B2 CoAl (Pm3̄m, #221) | r2SCAN meta-GGA | ΔEf -0.5 eV per atom; vs experimental value: formation enthalpy = -0.572 eV/atom (298 K)
Ba₆Sn₂NF (Fm3̄m, #225), 119Sn Mössbauer spectrum | r2SCAN+rVV10 | Sn Mössbauer isomer shift with respect to CaSnO₃ or SnO₂ 1.85 mm/s | Sn quadrupole splitting 0.00 mm/s
Cs3Re2NCl10 (I4/mmm) | r2SCAN+rVV10 | size of the N NMR quadrupolar coupling CQ 2.62 MHz | maximum nitrogen nuclear quadrupole resonance (NQR) frequency 1.97 MHz
Ca₃N₄ (C2/m, #12) | r2SCAN meta-GGA | L* 66 | color coordinate a* 5 | colour coordinate b* -1 | CIELAB chroma C* 5
Sn₂PSe (R3̄m, #166) | r2SCAN meta-GGA | volume per atom 24 Å^3/atom
Tb₂O₂S (P3̄m1, #164), calculated at 300 K | r2SCAN meta-GGA | κ_lat 16 W m-1 K-1 | κL (isotopically pure) 16 W m-1 K-1 | polycrystalline lattice thermal conductivity (100 nm grain size) 8.8 W m-1 K-1 | lattice thermal diffusivity (D_lat) 7.5 mm²/s | volumetric heat capacity at constant volume 2.11 MJ/(m³ K) | heat-capacity-weighted anharmonic phonon linewidth as a percentage of frequency 1.1
YAuGa (Pnma, #62) | r2SCAN meta-GGA | ΔEf -0.9 eV per atom
Ba₄Ga₃Si (Pmm2, #25) | r2SCAN meta-GGA | maximum local moment m_max 0.10 Bohr magnetons | magnetic polarization J 0.00 T | modulus of the electron spin polarization P(EF) 0.00 % | energy of the lowest non-ferromagnetic order relative to the ferromagnetic state -11 meV per magnetic atom
ZnSbI (Cmcm) | r2SCAN+rVV10 | energy above the convex hull 3 meV atom⁻¹ | cohesive energy of the solid 2.34 eV per atom | ρ_calc 5.17 g cm⁻³ | spin-orbit-corrected formation energy per atom -0.353 eV per atom
VCl₂F₂ (P2/c, #13) | r2SCAN+U+rVV10 | V magnetic moment 0.86 Bohr magnetons | Cl magnetic moment -0.03 Bohr magnetons
BaMg₅Zn₂(103) slab (Immm, #71) | r2SCAN meta-GGA | γ_surf 0.7 J m-2
FeIr₄B₂ (P3̄m1, #164) | r2SCAN meta-GGA | volume per atom 12 Å^3/atom
Mn₂CoRh (Imm2, #44) | r2SCAN meta-GGA | highest spin moment in any atom-centred sphere 3.66 Bohr magnetons
Ta₃Zn (Pm3̄n, #223) | DFT (PBEsol) | volume per atom 17 Å^3/atom
Mg₆OsS₆O₂ (I4/mmm, #139) | HSE06 hybrid DFT | net spin moment 0.1 μB per atom
LaO (Fddd) | r2SCAN+rVV10 | phonon free energy Fph(50 K) 41 meV atom⁻¹ | phonon free energy Fph(100 K) 37 meV atom⁻¹ | phonon free energy Fph(200 K) 21 meV atom⁻¹ | phonon free energy Fph(298 K) -5 meV atom⁻¹ | phonon free energy Fph(600 K) -126 meV atom⁻¹ | phonon free energy Fph(1000 K) -345 meV atom⁻¹